La3O6Y in R-3, rhombohedral was studied in r²SCAN, where its energy spacing of the two uppermost valence bands equals 0.00 eV.

Within r2SCAN+rVV10, C16H19OP in Pc, monoclinic is found to have an energy spacing of the two uppermost valence bands of 0.00 eV.

AcITl in P-3m1, trigonal was studied in r2SCAN+rVV10, where its energy spacing of the two uppermost valence bands equals 0.33 eV.

Within r2SCAN+rVV10, C14H10Cl2O2 in P-1, triclinic is found to have an energy spacing of the two uppermost valence bands of 0.09 eV.